When TiNbS6 [Cm] is calculated with HSE06 hybrid DFT, the computed smallest direct gap is 1.11 eV.

We ran r2SCAN meta-GGA on Li7AsF4 [I4/mmm] and found that its cell volume per atom is 10.6 Å³/atom.